First-principles data

Crystal & Symmetry & Case & Method & Remark & Result & experimental value \\
\hline
tetragonal Ba$_4$LaS$_5$ & I4/m & - & r²SCAN+rVV10 & - & elastic constant (C11) 111 GPa; elastic constant (C12) 30.3 GPa; elastic constant (C13) 17.8 GPa; elastic constant (C33) 124 GPa; elastic constant (C44) 19.4 GPa; elastic constant (C66) 32.1 GPa & - \\
monoclinic Rb$_2$Mg$_2$O$_3$ & P2$_1$/c & - & r²SCAN shifted to the HSE06 gap & - & onset of direct absorption at 1 per μm 4.79 eV; calculated onset above band gap 0.27 eV; onset of direct absorption at 10 per μm 5.82 eV; direct absorption at 589 nm 0.00 per μm; efficiency of an ideal solar cell 0.5 μm thick by direct absorption 0.0 % & - \\
Cu$_3$Se$_2$/Ge(110) Schottky contact & - & - & r²SCAN with HSE06 band edges & this method failed its lab check & electron barrier 0.67 eV; hole barrier -0.02 eV & - \\
tetragonal CoPtPdSi$_3$ & P4mm & at 5 GPa & PET-OMat-S (machine-learned potential) & - & volume 12.9 Å³/atom & - \\
monoclinic Sc$_4$HfTiIr$_6$ & C2/m & - & HSE06 & - & volume 16.4 Å³/atom & - \\
tetragonal FrLiCdTe$_2$ & I$\bar{4}$m2 & - & r²SCAN+rVV10 shifted to the HSE06 gap & - & refractive index at 589 nm (across c) 2.63; refractive index at 589 nm (along c) 2.60 & - \\
rhombohedral Ta$_4$GeC$_3$ (0001) surface & R$\bar{3}$m & - & r²SCAN & - & surface energy 2.09 J/m2 & - \\
triclinic C$_8$H$_{19}$N$_2$O$_2$PS$_2$ & P$\bar{1}$ & - & r²SCAN+rVV10 shifted to the HSE06 gap & - & refractive index at long wavelengths 1.68; electronic permittivity 2.83; refractive index at 589 nm 1.71; birefringence at long wavelengths 0.138; birefringence at 589 nm 0.157; Abbe number 36 & - \\
geikielite (magnesium metatitanate) & R$\bar{3}$ & with r2SCAN cell and atomic positions & PBE0 & - & calculated band gap 6.07 eV & band gap 3.7 eV (geikielite) \\
tetragonal CaHgC$_4$N$_4$S$_4$ & I$\bar{4}$ & - & OFR2 & - & volume 18.6 Å³/atom & - \\
orthorhombic Na$_2$MnTe$_2$ & Ibam & - & r²SCAN+rVV10 & - & hole mass (along c) 1.5 m_e; hole mass (along b) 2.5 m_e; hole mass (along a) 6.7 m_e & - \\
orthorhombic Ba$_2$MgBiSb & Cmc2$_1$ & - & r²SCAN+rVV10 and r²SCAN & - & largest shear thickness coupling k2 10.4 %; largest clamped film e31f 0.68 C/m²; largest harvesting figure 3.2 GPa & - \\